formula; symmetry; functional; result; experiment
Na5CoO2Se; P4/mmm; r²SCAN; "E_above_hull 0.0 meV/atom; atomisation energy per atom 3.31 eV atom⁻¹; D_calc 2.76 g/cm3"; -
Cu2Se; P43212; r²SCAN; "E_above_hull 64 meV/atom; atomisation energy per atom 3.53 eV atom⁻¹; D_calc 6.98 g/cm3"; "Cu2Se (berzelianite, Fm-3m): density = 6.835 g/cm³ (X-ray); Cu2Se (phase not stated): cohesive energy = 3.34 eV per atom (heats of formation)"
Ce3ThO8; Pm-3m; r²SCAN; "E_above_hull 7 meV/atom; atomisation energy per atom 7.21 eV atom⁻¹; D_calc 7.87 g/cm3; ΔEf with SOC -3.834 eV atom⁻¹"; -
Tl2AcSbS4; Imma; r2SCAN+rVV10; "E_above_hull 77 meV/atom; atomisation energy per atom 3.97 eV atom⁻¹; D_calc 6.58 g/cm3; ΔEf with SOC -0.976 eV atom⁻¹"; -
CsAgHgTe2; C2/m; r2SCAN+rVV10; "E_above_hull 28 meV/atom; atomisation energy per atom 2.48 eV atom⁻¹; D_calc 6.40 g/cm3; ΔEf with SOC -0.544 eV atom⁻¹"; -
SiO2; Cmcm; r²SCAN; "E_above_hull 21 meV/atom; atomisation energy per atom 6.45 eV atom⁻¹; D_calc 1.79 g/cm3"; "SiO2 (hexagonal): density = 2650 kg/m³ (298 K); SiO2 (phase not stated): cohesive energy = 6.24 eV per atom (atomization enthalpy at 298 K, from measured heats, thermochemical cycle)"
Cu2MnZr8(PO4)12; P-1; r2SCAN+U; "E_above_hull 12 meV/atom; D_calc 3.36 g/cm3"; -
C17H20N2; P21; r2SCAN+rVV10; "E_above_hull 149 meV/atom; atomisation energy per atom 4.85 eV atom⁻¹; D_calc 1.25 g/cm3"; -
AlSAt; Pca21; r2SCAN+rVV10; "E_above_hull 0.0 meV/atom; D_calc 4.66 g/cm3; ΔEf with SOC -0.863 eV atom⁻¹"; -
AlCr5S8; F-43m; r²SCAN; "E_above_hull 0.0 meV/atom; atomisation energy per atom 4.27 eV atom⁻¹; D_calc 3.55 g/cm3"; -
Tl(H2)(SeH); P21/c; r2SCAN+rVV10; "E_above_hull 37 meV/atom; atomisation energy per atom 2.53 eV atom⁻¹; D_calc 5.24 g/cm3; ΔEf with SOC -0.089 eV atom⁻¹"; -
Tl2Cu(SeO4)2·6H2O; P21/c; r²SCAN; "E_above_hull 0.0 meV/atom; atomisation energy per atom 3.57 eV atom⁻¹; D_calc 4.04 g/cm3; ΔEf with SOC -0.946 eV atom⁻¹"; density = 3.94 g/cm³ (monoclinic, single crystal)
C8H6AgNO2; P21/c; r2SCAN+rVV10; "E_above_hull 265 meV/atom; atomisation energy per atom 5.12 eV atom⁻¹; D_calc 2.44 g/cm3"; -
CsCrP2TeS6; C2; r2SCAN+rVV10; "E_above_hull 47 meV/atom; atomisation energy per atom 3.62 eV atom⁻¹; D_calc 3.10 g/cm3; ΔEf with SOC -0.653 eV atom⁻¹"; -
ScPuCl6; C2/m; r2SCAN+rVV10; "E_above_hull 70 meV/atom; atomisation energy per atom 4.42 eV atom⁻¹; D_calc 3.82 g/cm3; ΔEf with SOC -2.430 eV atom⁻¹"; -
InGa2Br8; C2/m; r2SCAN+rVV10; "E_above_hull 62 meV/atom; atomisation energy per atom 2.74 eV atom⁻¹; D_calc 4.14 g/cm3"; -
NaCa3SbO6; R-3c; r²SCAN; "E_above_hull 0.0 meV/atom; atomisation energy per atom 5.06 eV atom⁻¹; D_calc 4.20 g/cm3; ΔEf with SOC -2.607 eV atom⁻¹"; -
TlCaO2Br; P21/m; r²SCAN; "E_above_hull 24 meV/atom; atomisation energy per atom 3.95 eV atom⁻¹; D_calc 5.28 g/cm3; ΔEf with SOC -1.700 eV atom⁻¹"; -
C15H16N4O2; Cc; r2SCAN+rVV10; "E_above_hull 177 meV/atom; atomisation energy per atom 4.97 eV atom⁻¹; D_calc 1.34 g/cm3"; -
Li2HfTiRh2Ge2; P-4m2; r²SCAN; "E_above_hull 0.0 meV/atom; atomisation energy per atom 4.87 eV atom⁻¹; D_calc 8.63 g/cm3; ΔEf with SOC -0.766 eV atom⁻¹"; -
AgIrS2; P2/c; r²SCAN; "E_above_hull 32 meV/atom; atomisation energy per atom 4.34 eV atom⁻¹; D_calc 7.95 g/cm3; ΔEf with SOC -0.365 eV atom⁻¹"; -
RaPuCl6; R-3; r2SCAN+rVV10; "E_above_hull 52 meV/atom; atomisation energy per atom 4.06 eV atom⁻¹; D_calc 4.36 g/cm3; ΔEf with SOC -2.424 eV atom⁻¹"; -
Na2InSn2Cl7; Imm2; r2SCAN+rVV10; "E_above_hull 78 meV/atom; atomisation energy per atom 3.19 eV atom⁻¹; D_calc 3.02 g/cm3; ΔEf with SOC -1.427 eV atom⁻¹"; -
Mg2UO2(PO4)2; C2/m; r²SCAN; "E_above_hull 0.0 meV/atom; atomisation energy per atom 5.85 eV atom⁻¹; D_calc 4.44 g/cm3; ΔEf with SOC -2.931 eV atom⁻¹"; -